Calculated properties

Within Boltzmann equation in r2SCAN, Sr2SnO4 [Pbam] (temperature: 300) is found to have a lattice thermal conductivity (κxx + κyy + κzz)/3 at 300 K (r2SCAN, BTE) of 9.02 W/m-K, a lowest directional κL at 300 K (r2SCAN) of 6.86 W/m-K, a max-to-min anisotropy ratio of the phonon thermal conductivity at 300 K from r²SCAN BTE calculations of 1.74, a r2SCAN BTE mode-averaged phonon linewidth normalized by frequency at 300 K of 2.06 % and a fraction of the phonon thermal conductivity carried by interband tunneling at 300 K (r2SCAN BTE) of 3.34 %.